{"compound": "monoclinic Al₁₂Co₄Cu", "space_group": "C2/m, No. 12", "method": "r²SCAN", "ρλ figure of merit along the worst transport axis [×10⁻¹⁶ Ω m²]": 63.7}
{"compound": "Pd6Pt3Zn", "space_group": "P21/m", "method": "r²SCAN", "ρλ figure of merit along the worst transport axis [×10⁻¹⁶ Ω m²]": 12.1}
{"compound": "BaAgMnSe3", "space_group": "P21/m", "method": "r²SCAN", "ρλ figure of merit along the worst transport axis [×10⁻¹⁶ Ω m²]": 351, "transport spin polarization [%]": 95}
{"compound": "orthorhombic La₃Mg₄Zn₄", "space_group": "Immm, No. 71", "method": "r²SCAN", "ρλ figure of merit along the worst transport axis [×10⁻¹⁶ Ω m²]": 40.7}
{"compound": "Sr4Pd3Ag", "space_group": "Pmm2", "method": "r²SCAN", "ρλ figure of merit along the worst transport axis [×10⁻¹⁶ Ω m²]": 31.7}
{"compound": "orthorhombic Co₅Ni", "space_group": "Cmmm, No. 65", "method": "r²SCAN", "ρλ figure of merit along the worst transport axis [×10⁻¹⁶ Ω m²]": 7.61, "transport spin polarization [%]": 56}
{"compound": "tetragonal Al₈Mn₄Sc", "space_group": "I4/mmm, No. 139", "method": "r²SCAN", "ρλ figure of merit along the worst transport axis [×10⁻¹⁶ Ω m²]": 37.7}
{"compound": "Mg2AuZn3", "space_group": "Fmmm", "method": "r²SCAN", "ρλ figure of merit along the worst transport axis [×10⁻¹⁶ Ω m²]": 11.4}
{"compound": "AgSbTe", "space_group": "C2/m", "method": "r²SCAN+rVV10", "ρλ figure of merit along the worst transport axis [×10⁻¹⁶ Ω m²]": 38.7}
{"compound": "VNi", "space_group": "Pmma", "method": "r²SCAN", "ρλ figure of merit along the worst transport axis [×10⁻¹⁶ Ω m²]": 14.1}
{"compound": "monoclinic Ca₂RhSi₂", "space_group": "C2/m, No. 12", "method": "r²SCAN", "ρλ figure of merit along the worst transport axis [×10⁻¹⁶ Ω m²]": 57.8}
{"compound": "rhombohedral HfP", "space_group": "R3m, No. 160", "method": "r²SCAN", "ρλ figure of merit along the worst transport axis [×10⁻¹⁶ Ω m²]": 97.1}
{"compound": "TiV4Cr", "space_group": "P21/m", "method": "r²SCAN", "ρλ figure of merit along the worst transport axis [×10⁻¹⁶ Ω m²]": 25.7, "transport spin polarization [%]": 0.0}
{"compound": "monoclinic Ni₂Te₃Y", "space_group": "P2₁/m, No. 11", "method": "r²SCAN", "ρλ figure of merit along the worst transport axis [×10⁻¹⁶ Ω m²]": 44.8}
{"compound": "La4ZrSn3", "space_group": "I4/mcm", "method": "r²SCAN", "ρλ figure of merit along the worst transport axis [×10⁻¹⁶ Ω m²]": 40.4, "transport spin polarization [%]": 3}
{"compound": "Au3AlSn2", "space_group": "Pm", "method": "r²SCAN", "ρλ figure of merit along the worst transport axis [×10⁻¹⁶ Ω m²]": 13.7}